{"compound": "Ho2ReO5 (holmium rhenium oxide)", "space_group": "#87", "method": "r²SCAN", "distance to the next conduction band [eV]": 0.05, "hole mass [m_e]": 3.3, "hole density of states mass [m_e]": 14, "effective density of valence states at 300 K [per cm³]": 1.3e+21}